| compound | symmetry | system | method | remark | result | observed |
|---|---|---|---|---|---|---|
| AlAgY2 | P4/mmm, no. 123 | - | r²SCAN | - | incompressibility 69 GPa | - |
| Ni5Si3 | I4cm, no. 108 | - | r²SCAN | - | plasma energy ħω_p 2.46 eV; RMS Fermi velocity 3.09 ×10⁵ m/s; ρ0 × λ 27.1 ×10⁻¹⁶ Ω m²; smallest principal plasma frequency 1.63 eV; maximum plasma frequency 3.59 eV; resistivity–mean free path product along the best axis 14.0 ×10⁻¹⁶ Ω m² | - |
| Fe4K14O13 | P21/c, no. 14 | - | r²SCAN+U | - | hole effective mass along a 16 m0 | - |
| C7H6N4Zn | C2/c | - | r²SCAN and r²SCAN+rVV10 | - | optical dielectric constant 2.53; ε_ion 0.45; refractive index n 1.59; Δn 0.148; normal-incidence reflectance below the band gap 0.052; αe 17.0 Å³ per formula unit | - |
| film of Pnma ZrGe(110) on F-43m ZnSe(110) | - | - | r²SCAN+rVV10 | - | minimum atom–atom distance between film and substrate 2.46 Å; interface dipole potential -0.89 eV | - |
| Al3Cu2NiTi2Hf | Amm2, no. 38 | - | r²SCAN | - | avg. Bader vol. (Hf) 14.5 Å3; avg. Bader vol. (Ti) 11.2 Å3; avg. Bader vol. (Ni) 24.7 Å3; avg. Bader vol. (Cu) 22.4 Å3; avg. Bader vol. (Al) 9.2 Å3 | - |
| rock-salt YSe | - | - | r²SCAN | without LO-TO splitting | highest-frequency Γ mode without LO–TO splitting 206 cm-1 | - |
| Tl4GeSiSe6 | P1, no. 1 | - | r²SCAN+rVV10 | - | average partial charge on thallium by Bader partitioning 0.57 e; average partial charge on germanium by Bader partitioning 1.00 e; average partial charge on silicon by Bader partitioning 2.21 e; average partial charge on selenium by Bader partitioning -0.92 e | - |
| Ni2Y5Sb | I4/mcm, no. 140 | recoil-free γ-ray resonance absorption by antimony-121 | r²SCAN | - | Sb IS vs. InSb 1.78 mm/s; Sb quadrupole coupling constant -0.37 mm/s; electric field gradient Vzz at Sb 0.85 ×10²¹ V/m²; ηQ(Sb) 0.00 | - |
| TaHfB3 | Cmcm, no. 63 | - | r²SCAN | - | avg. Bader vol. (Hf) 11.1 Å3; avg. Bader vol. (Ta) 13.2 Å3; avg. Bader vol. (B) 9.2 Å3 | - |
| PbZr0.75Sn0.25O3/KTaO3 interface on LaScO3(001) | - | - | a dielectric-dependent hybrid + spin-orbit coupling | this method failed a lab check: barrier for electrons | conduction band offset Ec(KTaO3) − Ec(PbZr0.75Sn0.25O3) -0.570 eV | - |
| Ti5GeN4 | P63/mmc, no. 194 | (0001) surface | r²SCAN | - | surface energy γ 2.2 J/m² | - |
| clinopyroxene ZnCaGe2O6 | C2/c, no. 15 | small hole polaron | r²SCAN | - | trapping energy E_trap 0.47 eV; Et − Ev 1.17 eV; structural distortion energy ΔE_dist 0.70 eV | - |
| YB4 | P4/mbm, no. 127 | - | r²SCAN | - | sum of the 0 K compliance matrix elements S11 and S12 1.92 1/TPa; 0 K compliance matrix element S13 -0.12 1/TPa; 0 K compliance matrix element S33 2.27 1/TPa | - |
| GaNiFeV | F-43m, no. 216 | - | r²SCAN | - | imaginary part of the interband dielectric function at 0.5 eV 42; imaginary part of the interband dielectric function at 0.75 eV 39; imaginary part of the interband dielectric function at 1 eV 30; imaginary part of the interband dielectric function at 1.25 eV 25; imaginary part of the interband dielectric function at 1.5 eV 27; imaginary part of the interband dielectric function at 2 eV 28 | - |
| BaMg3C4O12 | R32, no. 155 | interstitial oxygen (O_i) | HSE06 | further charges may be stable | (0/1-) level relative to the valence band maximum 2.71 eV; (0/1-) level's depth below the conduction band minimum 4.10 eV; (1-/2-) level relative to the valence band maximum 2.99 eV; (1-/2-) level's depth below the conduction band minimum 3.83 eV | - |
| Pt2Pd3La | P6/mmm, no. 191 | - | r²SCAN | - | ρ 12.64 g/cm3; cohesive energy per atom 5.26 eV per atom; total DOS at the Fermi energy 0.788 per eV per atom | - |
| schreibersite (NiFe2P) | - | - | r²SCAN | - | incompressibility 180 GPa | - |
| Gd3Si2S8Br | C2/c, no. 15 | - | r²SCAN | - | G 18.4 GPa; Young's modulus E 49.8 GPa; lateral contraction ratio ν 0.35; ρ 4.55 g/cm3; bulk modulus 53.9 GPa; universal anisotropy index A^U 2.3 | density = 4.632 g/cm³ (single crystal, calculated from X-ray cell) |
| Cd3SSe2 | Cc, no. 9 | - | HSE06 | - | theoretical electronic band gap 1.7 eV | - |
| film of Pmmn Ag3Sn(100) on Fd-3m ZnRh2O4(111) | - | - | r²SCAN+rVV10 | this method failed a lab check: work of separation | work per unit area to separate the interface into two free surfaces 2.15 J/m² | - |
| NaLa2C3O9F | P-6m2, no. 187 | - | r²SCAN | - | NLO coefficient d_powder 2.96 pm/V; maximum SHG coefficient d for parallel pump and harmonic polarizations 4.28 pm/V; Miller's delta 0.382 pm/V | - |
| AlCaC | R-3m, no. 166 | - | r²SCAN+rVV10 | - | shortest Al–C distance 2.08 Å; shortest Ca–C distance 2.69 Å | - |
| BaPoS3 | Pnma, no. 62 | - | r²SCAN+rVV10 | - | ΔEf -1.1 eV per atom | - |
| double perovskite Ca3TeO6 | - | - | HSE06 | - | net magnetic moment μ 0.0 μB/atom | - |
| ScSr3P3 | Pnma, no. 62 | - | r²SCAN+rVV10 shifted to the HSE06 gap | - | theoretical blueshift of the absorption onset from the bandgap 0.16 eV; threshold energy for direct absorption of 10 per micrometer 2.36 eV; direct absorption coefficient at 589 nm 0.82 per μm; maximum theoretical PV efficiency for a 0.5-micrometer-thick absorber (direct absorption only) 18.4 % | - |
| Be2Mn | P63/mmc, no. 194 | - | r²SCAN | - | imaginary part of the interband dielectric function at 3 eV 14; imaginary part of the interband dielectric function at 5 eV 7.4 | - |
| film of P42/mnm MoO2(001) on Fm-3m PbSe(100) | - | - | r²SCAN+rVV10 | this method failed a lab check: work of separation | work per unit area to separate the interface into two free surfaces 0.70 J/m² | - |
| Ca3Si9B36C | R3m, no. 160 | - | r²SCAN | - | ΔE_hull 0.0 meV atom⁻¹; cohesive energy per atom 5.96 eV per atom; ρ 2.61 g/cm3 | - |
| ScGe2 | Cmcm, no. 63 | ε_biax = +2% in the (001) plane | GGA-PBEsol | - | lowest Γ-point phonon frequency excluding acoustic modes (imaginary reported as negative) 80.62 cm-1 | - |
| Sn2PaCs3Te6 | C2/m, no. 12 | - | r²SCAN+rVV10 | - | theoretical minimum direct band gap with spin-orbit coupling 0.87 eV | - |
| GaZn5Ir4 | C2/m, no. 12 | - | r²SCAN | - | density of states at the Fermi level 0.23 per eV per atom | - |